Calculated properties

WSe3 (P21/m) by r2SCAN+rVV10 => volume of the unit cell (Z = 2) 165.4 Å³
AgCa (Cmcm, #63) by DFT (r2SCAN) => volume of the unit cell 214.4 Å³, number of formula units Z 4, volume per atom 26.80 Å³
SnGe (R-3m) by PET-OMat-S (machine-learned potential) => volume of the unit cell (hexagonal axes, 12 atoms) 360.5 Å³
platinum disulphide (P$\bar{3}$m1, #164) by GFN1-xTB (tight binding) => volume of the unit cell (3 atoms) 48.55 Å³, volume per atom 16.18 Å³
CsO$_4$PuTl (Imma, #74) by DFT (r2SCAN) => volume of the unit cell (28 atoms) 601.7 Å³, volume per atom 21.49 Å³
ordered Sc$_5$Sn$_{0.5}$Si$_{0.5}$Se$_4$ (P4/m, #83) by DFT (r2SCAN) => volume of the unit cell (20 atoms) 420.9 Å³
BiGaO$_3$ (R3m, #160) by DFT (r2SCAN) => volume of the unit cell (hexagonal axes, Z = 3) 186.9 Å³
ordered Hg$_{0.5}$Zn$_{0.5}$S$_{0.75}$Se$_{0.25}$ (Cm, #8) by SOGGA11 => volume of the unit cell 404.9 Å³, number of atoms in the cell 16
Sb2SSeTe (R3m) by PET-MAD-S 1.6+D3(BJ) (machine-learned potential) => volume of the unit cell (hexagonal axes) 417.0 Å³, number of formula units Z 3
Bi$_2$Pb$_3$ (P$\bar{3}$m1, #164) by DFT (PBEsol) => volume of the unit cell 179.4 Å³, number of formula units Z 1
MgTiIrPt (I-4m2) by DFT (r2SCAN) => volume of the unit cell (Z = 2) 120.1 Å³
CuScSeTe (R3m, #160) by DFT (PBEsol) => volume of the unit cell (hexagonal axes) 314.2 Å³, number of atoms in the cell 12
germanium ditelluride (Fdd2, #43) by DFT (r2SCAN) => volume of the unit cell (Z = 24) 2753 Å³
HfPtSi$_2$ (Pmn2$_1$, #31) by AM05 => volume of the unit cell 121.5 Å³, number of formula units Z 2
CaLuS$_2$ (P4/mmm, #123) by LAK => volume of the unit cell (4 atoms) 84.76 Å³
Mn2NiPdAs2 (P4/nmm) by DFT (r2SCAN) => volume of the unit cell 183.4 Å³, number of atoms in the cell 12
AuCaO$_2$ (C2/m, #12) by PET-OMAD-S (machine-learned potential) => volume of the unit cell (Z = 4) 220.1 Å³, volume per atom 13.76 Å³
cubic perovskite BaFeO$_3$ by DFT (PBEsol) => volume of the unit cell (Z = 1) 58.78 Å³
ordered PbTe$_{0.1}$S$_{0.1}$Se$_{0.8}$ (P$\bar{1}$, #2) by DFT (PBEsol) => volume of the unit cell (20 atoms) 572.4 Å³
Mo$_2$RuW$_3$ (P4/mmm, #123) by DFT (r2SCAN) => volume of the unit cell 92.91 Å³, number of atoms in the cell 6
LiGaSe2 (P2/m) by r2SCAN+rVV10 => volume of the unit cell (8 atoms) 188.3 Å³
potassium bromide (P4$_2$/mmc, #131) by DFT (r2SCAN) => volume of the unit cell (4 atoms) 192.8 Å³
Sr2Zn (I4/mmm) by rMS-RPBEl => volume of the unit cell 235.3 Å³, number of formula units Z 2
Al3BC (P63/mmc) by DFT (r2SCAN) => volume of the unit cell (10 atoms) 120.8 Å³
LaLuO$_8$Ta$_2$ (C2, #5) by hybrid DFT (HSE06) => volume of the unit cell (Z = 2) 307.5 Å³, volume per atom 12.81 Å³
iron triantimonide (Im$\bar{3}$, #204) by PET-OMat-S (machine-learned potential) => volume of the unit cell (32 atoms) 775.5 Å³
H$_2$PbSr$_3$ (Cmcm, #63) by DFT (r2SCAN) => volume of the unit cell 659.5 Å³, number of atoms in the cell 24, volume per atom 27.48 Å³
FeRhZr$_2$ (Cmmm, #65) by MACE-MPA-0 (machine-learned potential) => volume of the unit cell 272.4 Å³, number of atoms in the cell 16, volume per atom 17.02 Å³
C$_8$H$_{12}$O$_4$ (P$\bar{1}$, #2) by r2SCAN+rVV10 => volume of the unit cell (48 atoms) 389.3 Å³
MoSi$_2$Ti (Pmm2, #25) by MS1 => volume of the unit cell 58.19 Å³, number of atoms in the cell 4
Li$_5$O$_{12}$V$_6$ (P$\bar{1}$, #2) by PBE+U => volume of the unit cell 226.8 Å³, number of atoms in the cell 23
As$_2$BaZn$_2$ (P$\bar{3}$m1, #164) by BEEF-vdW => volume of the unit cell (Z = 1) 125.9 Å³, volume per atom 25.18 Å³